## Ru (ruthenium) (P6$_3$/mmc, #194)
DFT (r2SCAN) results
cell volume (4 atoms): 54.16 Å³

## C$_5$Si$_4$Ta (Imm2, #44)
GFN1-xTB (tight binding) results
cell volume: 235.7 Å³
number of atoms in the cell: 20

## SSe$_4$SnTeW$_2$ (Cm, #8)
rVV10 results
cell volume: 439.8 Å³
number of atoms in the cell: 18

## CaCN$_2$ (calcium cyanamide) (R-3m, #166)
DFT-PBE results
cell volume (hexagonal axes, 12 atoms): 178.4 Å³

## SmAsO4 (I41/a)
DFT-PBEsol results
cell volume (Z = 4): 293.4 Å³

## D022 vanadium trialuminide
DFT-PBE results
cell volume: 118.0 Å³
number of atoms in the cell: 8
volume per atom: 14.75 Å³

## CaGe$_2$Rh$_2$ (I4/mmm, #139)
DFT (LDA) results
cell volume: 170.5 Å³
number of formula units Z: 2

## CdCu$_2$GeS$_2$Te$_2$ (C2, #5)
r2SCAN+rVV10 results
cell volume: 376.6 Å³
number of atoms in the cell: 16
volume per atom: 23.54 Å³

## Cr$_2$O$_8$Sr$_3$ (C2, #5)
r2SCAN+U results
cell volume (Z = 2): 359.8 Å³

## M-type LuTaO4 (C2/c)
DFT (r2SCAN) results
cell volume (24 atoms): 285.4 Å³

## Al$_2$Rh$_2$Sr (P4/nmm, #129)
DFT (r2SCAN) results
cell volume: 190.3 Å³
number of atoms in the cell: 10
volume per atom: 19.03 Å³

## GeSi$_7$ (P-43m, #215)
DFT (LDA) results
cell volume: 161.0 Å³
number of atoms in the cell: 8

## chalcopyrite silver aluminum selenide
PET-MAD-S 1.6+D3(BJ) (machine-learned potential) results
cell volume: 386.3 Å³
number of formula units Z: 4
volume per atom: 24.14 Å³

## CMo$_3$ (Pnma, #62)
DFT (r2SCAN) results
cell volume (Z = 4): 205.5 Å³

## C16H22Br6F2As2Sn (P-1)
vdW-DF2 results
cell volume (Z = 1): 708.7 Å³

## GaAl2As3 (Imm2)
PET-OMAD-S+D3(BJ) (machine-learned potential) results
cell volume: 266.2 Å³
number of formula units Z: 2

## BN$_2$O$_4$Rb$_2$Y$_3$ (P6$_3$/mmc, #194)
DFT (r2SCAN) results
cell volume (Z = 2): 386.2 Å³

## zero-dimensional perovskite Cs4PbBr6 (R-3c)
SCAN results
cell volume (hexagonal axes, Z = 6): 2839 Å³
volume per atom: 43.01 Å³

## MgO$_6$PtTe (P-31c, #163)
DFT (r2SCAN) results
cell volume: 203.9 Å³
number of atoms in the cell: 18

## HgMgTe$_3$Zn (C222$_1$, #20)
DFT-PBEsol results
cell volume (Z = 4): 763.0 Å³
volume per atom: 31.79 Å³

## S$_3$Se$_5$Ta$_4$ (Cm, #8)
SCAN+rVV10 results
cell volume: 516.6 Å³
number of atoms in the cell: 24
volume per atom: 21.53 Å³

## ZrTiC2 (P-3m1)
DFT (r2SCAN) results
cell volume: 139.5 Å³
number of atoms in the cell: 12

## LaCuOSe (P4/nmm)
DFT (r2SCAN) results
cell volume: 145.1 Å³
number of atoms in the cell: 8
volume per atom: 18.14 Å³

## Ag2MgGeS4 (I-4)
r2SCAN+rVV10 results
cell volume (16 atoms): 352.8 Å³

## AlCu$_3$Sc$_2$Se$_8$Si (P-4, #81)
PET-OMat-S (machine-learned potential) results
cell volume (Z = 1): 366.7 Å³
volume per atom: 24.45 Å³

## RbKZn2As2 (P-3m1)
PET-OMat-S (machine-learned potential) results
cell volume: 170.9 Å³
number of formula units Z: 1

## CaHfO2(OH)2 (Fdd2)
r2SCAN+rVV10 results
cell volume: 666.9 Å³
number of atoms in the cell: 64

## Hg5S4Se (R3m)
DFT-PBEsol results
cell volume (hexagonal axes, 30 atoms): 786.1 Å³

## Sc3Tl (Pm-3m)
DFT (r2SCAN) results
cell volume (4 atoms): 92.52 Å³

## HfS$_4$Sn (C2/m, #12)
PBE+D3(BJ) results
cell volume: 534.1 Å³
number of formula units Z: 4

## AlAsGa$_3$N$_3$ (Pm, #6)
DFT-PBEsol results
cell volume (8 atoms): 108.2 Å³

## CrO(OH) (chromium oxyhydroxide) (R3m, #160)
r2SCAN+U+rVV10 results
cell volume (hexagonal axes, 12 atoms): 103.2 Å³